Computed values

Crystal  Space group  Theory  Hole mass (along b) [m_e]  Hole mass (along c) [m_e]
Ag<sub>2</sub>CuF<sub>4</sub>  C2/m  r2SCAN meta-GGA  1.0  6.0